First-principles data

Au₃Ga₂Mg₂ [C2/m, #12]; r2SCAN; volume-normalized absorption cross section of a small nanosphere in water (400–700 nm): 12 μm²/μm³; volume-normalized absorption cross section of a small nanosphere in water (700–1350 nm): 4.0 μm²/μm³
Ba₂Zn₃ [Cmcm, #63]; r2SCAN; volume-normalized absorption cross section of a small nanosphere in water (400–700 nm): 41 μm²/μm³; volume-normalized absorption cross section of a small nanosphere in water (700–1350 nm): 5.2 μm²/μm³
GdRh₂Si₂ [I4/mmm, #139]; r2SCAN; volume-normalized absorption cross section of a small nanosphere in water (400–700 nm): 20 μm²/μm³; volume-normalized absorption cross section of a small nanosphere in water (700–1350 nm): 5.0 μm²/μm³
Ag₂CaGe [Cmc2₁, #36]; r2SCAN; volume-normalized absorption cross section of a small nanosphere in water (400–700 nm): 15 μm²/μm³; volume-normalized absorption cross section of a small nanosphere in water (700–1350 nm): 3.9 μm²/μm³
La₃Pd₄Zn₂ [C2/m, #12]; r2SCAN; volume-normalized absorption cross section of a small nanosphere in water (400–700 nm): 22 μm²/μm³; volume-normalized absorption cross section of a small nanosphere in water (700–1350 nm): 5.6 μm²/μm³
CoCrN₂ [I4̄2d, #122]; r2SCAN; volume-normalized absorption cross section of a small nanosphere in water (400–700 nm): 15 μm²/μm³; volume-normalized absorption cross section of a small nanosphere in water (700–1350 nm): 5.0 μm²/μm³
Hf₂Ru₃Zr [P4/mmm, #123]; r2SCAN; volume-normalized absorption cross section of a small nanosphere in water (400–700 nm): 11 μm²/μm³; volume-normalized absorption cross section of a small nanosphere in water (700–1350 nm): 4.7 μm²/μm³
Cu₃S₈V₄ [Cm, #8]; r2SCAN; volume-normalized absorption cross section of a small nanosphere in water (400–700 nm): 12 μm²/μm³; volume-normalized absorption cross section of a small nanosphere in water (700–1350 nm): 5.3 μm²/μm³
CuPSbSr₂ [Cmc2₁, #36]; r2SCAN+rVV10; volume-normalized absorption cross section of a small nanosphere in water (400–700 nm): 14 μm²/μm³; volume-normalized absorption cross section of a small nanosphere in water (700–1350 nm): 8.4 μm²/μm³
SrPd2SnP [P4/nmm]; r2SCAN; volume-normalized absorption cross section of a small nanosphere in water (400–700 nm): 33 μm²/μm³; volume-normalized absorption cross section of a small nanosphere in water (700–1350 nm): 6.2 μm²/μm³
Si₂SnSr₂ [Cmmm, #65]; r2SCAN; volume-normalized absorption cross section of a small nanosphere in water (400–700 nm): 15 μm²/μm³; volume-normalized absorption cross section of a small nanosphere in water (700–1350 nm): 9.6 μm²/μm³
Sr3Ir8B6 [Fmmm]; r2SCAN; volume-normalized absorption cross section of a small nanosphere in water (400–700 nm): 14 μm²/μm³; volume-normalized absorption cross section of a small nanosphere in water (700–1350 nm): 5.1 μm²/μm³
In₆IrRh₅ [P2/m, #10]; r2SCAN; volume-normalized absorption cross section of a small nanosphere in water (400–700 nm): 19 μm²/μm³; volume-normalized absorption cross section of a small nanosphere in water (700–1350 nm): 6.9 μm²/μm³
Zr4CP2N [P-3m1]; r2SCAN; volume-normalized absorption cross section of a small nanosphere in water (400–700 nm): 15 μm²/μm³; volume-normalized absorption cross section of a small nanosphere in water (700–1350 nm): 5.3 μm²/μm³
RhS₆Ta₃ [P6₃22, #182]; r2SCAN; volume-normalized absorption cross section of a small nanosphere in water (400–700 nm): 11 μm²/μm³; volume-normalized absorption cross section of a small nanosphere in water (700–1350 nm): 7.2 μm²/μm³
PtRhRu [Imm2, #44]; r2SCAN; volume-normalized absorption cross section of a small nanosphere in water (400–700 nm): 6.4 μm²/μm³; volume-normalized absorption cross section of a small nanosphere in water (700–1350 nm): 1.5 μm²/μm³
Al₄Au₃Ca₂Ge₂ [Cmmm, #65]; r2SCAN; volume-normalized absorption cross section of a small nanosphere in water (400–700 nm): 19 μm²/μm³; volume-normalized absorption cross section of a small nanosphere in water (700–1350 nm): 7.4 μm²/μm³
BaGaN [Pmma, #51]; r2SCAN+rVV10; volume-normalized absorption cross section of a small nanosphere in water (400–700 nm): 13 μm²/μm³; volume-normalized absorption cross section of a small nanosphere in water (700–1350 nm): 8.6 μm²/μm³
As₂La₆PSe₃ [C2/m, #12]; r2SCAN+rVV10; volume-normalized absorption cross section of a small nanosphere in water (400–700 nm): 8.6 μm²/μm³; volume-normalized absorption cross section of a small nanosphere in water (700–1350 nm): 23 μm²/μm³
Pd₅Ti₃ [P4/mmm, #123]; r2SCAN; volume-normalized absorption cross section of a small nanosphere in water (400–700 nm): 9.0 μm²/μm³; volume-normalized absorption cross section of a small nanosphere in water (700–1350 nm): 6.4 μm²/μm³
Ca₂Pd₃RhSb₄ [P4̄m2, #115]; r2SCAN; volume-normalized absorption cross section of a small nanosphere in water (400–700 nm): 27 μm²/μm³; volume-normalized absorption cross section of a small nanosphere in water (700–1350 nm): 5.9 μm²/μm³
CaFe₄Si₄Zr [P4/mmm, #123]; r2SCAN; volume-normalized absorption cross section of a small nanosphere in water (400–700 nm): 18 μm²/μm³; volume-normalized absorption cross section of a small nanosphere in water (700–1350 nm): 5.8 μm²/μm³
Cu₂PdPt [P4/mmm, #123]; r2SCAN; volume-normalized absorption cross section of a small nanosphere in water (400–700 nm): 18 μm²/μm³; volume-normalized absorption cross section of a small nanosphere in water (700–1350 nm): 5.2 μm²/μm³
Ca₃Pd₈Sr [R3m, #160]; r2SCAN; volume-normalized absorption cross section of a small nanosphere in water (400–700 nm): 22 μm²/μm³; volume-normalized absorption cross section of a small nanosphere in water (700–1350 nm): 4.5 μm²/μm³